Calculated properties

According to HSE, cubic EuPd₃B (Pm-3m, #221) has a volume of the conventional unit cell (Z = 1) of 82.21 Å³.

At the HSE level, tetragonal potassium oxide (I4/m, #87) shows a volume of the conventional unit cell of 775.4 Å³ and a number of formula units Z of 8.

At the PET-OMAD-S (machine-learned potential) level, tetragonal Sn₂Si (I4₁/amd, #141) shows a volume of the conventional unit cell (Z = 4) of 274.9 Å³.

According to r²SCAN, cubic K₂NaUCl₆ (Fm-3m, #225) has a volume of the conventional unit cell (40 atoms) of 1258 Å³ and a volume per atom of 31.45 Å³.

According to GGA-PBE, monoclinic Au₂InSb (P2₁/m, #11) has a volume of the conventional unit cell of 184.9 Å³, a number of atoms in the cell of 8 and a volume per atom of 23.12 Å³.

At the GFN1-xTB (tight binding) level, trigonal InAl₂P₃ (P3m1, #156) shows a volume of the conventional unit cell (6 atoms) of 138.6 Å³.

At the r2SCAN+rVV10 level, monoclinic BiRh₃S₆ (C2/m, #12) shows a volume of the conventional unit cell (Z = 4) of 730.8 Å³.

According to r²SCAN, tetragonal WSb₂ (I4/mcm, #140) has a volume of the conventional unit cell of 251.5 Å³, a number of formula units Z of 4 and a volume per atom of 20.96 Å³.

At the HSE level, rhombohedral FeCo₅Te₆ (R-3, #148) shows a volume of the conventional unit cell (hexagonal axes, 36 atoms) of 621.1 Å³.

At the PET-OMAD-S (machine-learned potential) level, tetragonal yttrium dicarbide shows a volume of the conventional unit cell of 80.77 Å³ and a number of atoms in the cell of 6.

According to r²SCAN, rhombohedral GaAlO₂ (R-3m, #166) has a volume of the conventional unit cell (hexagonal axes, 12 atoms) of 123.6 Å³ and a volume per atom of 10.30 Å³.

According to GGA-PBEsol, SrMg2Sb2 (P-3m1) has a volume of the conventional unit cell of 148.5 Å³, a number of atoms in the cell of 5 and a volume per atom of 29.70 Å³.

According to r²SCAN, monoclinic Pb₅SnSe₄Te₂ (Pm, #6) has a volume of the conventional unit cell (Z = 1) of 373.5 Å³.

At the r²SCAN level, MnFeCo3Ni3 (Cccm) shows a volume of the conventional unit cell (Z = 4) of 357.7 Å³.

At the GGA-PBEsol level, monoclinic Ni₃Ga₄ (C2/m, #12) shows a volume of the conventional unit cell of 198.0 Å³ and a number of atoms in the cell of 14.

At the rVV10 level, tetragonal Zr₂Ga (I4/mcm, #140) shows a volume of the conventional unit cell (12 atoms) of 249.0 Å³ and a volume per atom of 20.75 Å³.

According to r2SCANh, monoclinic Lu₂CdSnO₆ (Pm, #6) has a volume of the conventional unit cell (Z = 1) of 126.0 Å³ and a volume per atom of 12.60 Å³.

At the r²SCAN level, rhombohedral TiV₃C₄ (R-3m, #166) shows a volume of the conventional unit cell (hexagonal axes, Z = 3) of 220.3 Å³ and a volume per atom of 9.180 Å³.

At the r2SCAN+U level, monoclinic CoAlO₃ (P2₁/c, #14) shows a volume of the conventional unit cell of 170.0 Å³, a number of atoms in the cell of 20 and a volume per atom of 8.500 Å³.

According to GGA-PBEsol, orthorhombic ScCu₃O₆ (Cmmm, #65) has a volume of the conventional unit cell (20 atoms) of 202.6 Å³.

At the r²SCAN level, rhombohedral Na₂ZnGaH₂ (R3m, #160) shows a volume of the conventional unit cell (hexagonal axes, 18 atoms) of 302.8 Å³.

At the DFT-LDA level, rhombohedral In₂GaAl₂N₅ (R3m, #160) shows a volume of the conventional unit cell (hexagonal axes) of 370.7 Å³ and a number of formula units Z of 3.

According to r2SCAN+SOC, orthorhombic Ga₃BP₃Sb (Amm2, #38) has a volume of the conventional unit cell (Z = 2) of 315.7 Å³.

According to GGA-PBEsol, trigonal In₂GaAs₃ (P3m1, #156) has a volume of the conventional unit cell (6 atoms) of 158.1 Å³.